Simulation summary

Task: estimate the r2SCAN with HSE06 band edges result for a calcium-on-tin antisite (CaSn) in CaSnB2O6 (No. 148) (growth conditions most conducive to defect formation) (remark: further charges may be stable).
Answer: formation energy with Fermi level in mid gap 1.81 eV

Task: estimate the r2SCAN with HSE06 band edges result for Al on Mg's site in Mg2Mo3O8 (P63mc) (site 2b at 1/3 2/3 0, in the growth that favours it most) (remark: further charges may be stable).
Answer: formation energy with Fermi level in mid gap -0.13 eV

Q: What does r2SCAN with HSE06 band edges give for a copper-site vacancy (VCu) in AlMg2CuSe4 (No. 121) (growth conditions most conducive to defect formation) (remark: further charges may be stable)?
A: The formation energy with Fermi level in mid gap is -0.04 eV.

Q: What does r2SCAN with HSE06 band edges give for an oxygen-site vacancy (VO) in Ba7ZrB6O18 (No. 148) (Wyckoff position 18f (0.04, 0.87, 0.17), at the chemical potential limit most favorable to the defect)?
A: The formation energy with Fermi level in mid gap is 1.22 eV.

Task: estimate the r2SCAN with HSE06 band edges result for oxygen-site chlorine (ClO) in Hf3Lu4O12 (No. 2) (2i site, fractional coordinates 0.41, 0.58, 0.18, growth regime where this defect forms most readily) (remark: further charges may be stable).
Answer: formation energy with Fermi level in mid gap 1.14 eV

Q: What does r2SCAN with HSE06 band edges give for germanium-site antimony (SbGe) in wurtzite-stannite CZGS (No. 31) (growth conditions most conducive to defect formation)?
A: The formation energy with Fermi level in mid gap is 1.60 eV.

Q: What does r2SCAN+rVV10 with HSE06 band edges give for mercury-site lithium (LiHg) in ordered Mg0.25Hg0.25Zn0.5Se (No. 121) (growth conditions most conducive to defect formation) (remark: further charges may be stable)?
A: The formation energy with Fermi level in mid gap is 0.15 eV.

Task: estimate the r2SCAN with HSE06 band edges result for sulfur-site fluorine (FS) in tetragonal silicon disulfide (growth conditions most conducive to defect formation).
Answer: formation energy with Fermi level in mid gap 1.65 eV